## ScZrFeNi [F-43m]
r2SCAN results
unit cell volume (Z = 4): 256.3 Å³
volume per atom: 16.02 Å³

## Sr2Ag2MnO2Se2 [I4/mmm]
MACE-MPA-0 (machine-learned potential) results
cell volume V: 350.2 Å³
number of atoms in the cell: 18

## AlPb2NbO6 [Pmm2]
PBE results
unit cell volume (10 atoms): 126.8 Å³
volume per atom: 12.68 Å³

## AgBS2 [C2/m]
PBEsol results
unit cell volume: 277.1 Å³
number of atoms in the cell: 16

## Ti5VO10 [Amm2]
r2SCAN results
cell volume V: 369.6 Å³
number of atoms in the cell: 32

## Sr2H3Br [P-3m1]
r2SCAN results
unit-cell volume: 108.4 Å³
number of formula units Z: 1

## Zr4SnS10 [C2/m]
PET-OMAD-S+D3(BJ) (machine-learned potential) results
unit-cell volume: 619.5 Å³
number of formula units Z: 2

## Mg14GaSn [P4/mmm]
r2SCAN results
conventional cell volume: 351.5 Å³
number of formula units Z: 1
volume per atom: 21.97 Å³

## MnAu4CuGa2 [P4/mmm]
LDA results
remark: not the ground state
unit cell volume (8 atoms): 121.2 Å³
volume per atom: 15.15 Å³

## Pt3Cd3Ga2 [Pmm2]
PBE results
unit cell volume (8 atoms): 149.3 Å³

## Hf2ZrV3N6 [P-62m]
MS-B86bl results
unit cell volume (12 atoms): 123.8 Å³

## NbPt2SSe5 [Cm]
r2SCAN+D3(BJ) results
cell volume V (18 atoms): 387.6 Å³
volume per atom: 21.53 Å³